Formula & Space group & Method & Unit cell volume (Z = 4) [Å³] \\
\hline
rock-salt CaSe & Fm-3m & DFT (PBEsol) & 202.9 \\